Computed values

| crystal | symmetry | method | result |
|---|---|---|---|
| CsAu3S2 | No. 194 | DFT (r2SCAN) | conventional cell volume (12 atoms) 419.5 Å³ |
| GdIn3Ga8F36 | No. 147 | DFT (r2SCAN) | volume of the unit cell 650.9 Å³; number of formula units Z 1; volume per atom 13.56 Å³ |
| famatinite Cu3SbS4 | - | PET-OMAD-S (machine-learned potential) | cell volume V (16 atoms) 303.0 Å³ |
| Cs2TiBrI4Cl | No. 8 | optB88-vdW | cell volume (18 atoms) 711.4 Å³ |